Calculated properties

Compound	Symmetry	System	Method	Result
Bi3(TeO6)(BO3)	P63	Te on Bi's site, in the growth that favours it most	r2SCAN with HSE06 band edges	formation energy with Fermi level at valence band top (charge +1) -1.33 eV; formation energy with Fermi level at valence band top (charge 0) 1.73 eV; formation energy with Fermi level at valence band top (charge -1) 4.47 eV; formation energy with Fermi level at valence band top (charge -2) 7.56 eV; formation energy with Fermi level at valence band top (charge -3) 9.87 eV
monoclinic Ba₂MgSi₂O₇	-	missing magnesium atom (V_Mg), in the growth that favours it most	r2SCAN with HSE06 band edges	formation energy with Fermi level at valence band top (charge +2) 2.47 eV; formation energy with Fermi level at valence band top (charge +1) 3.58 eV; formation energy with Fermi level at valence band top (charge -1) 5.95 eV; formation energy with Fermi level at valence band top (charge -2) 8.55 eV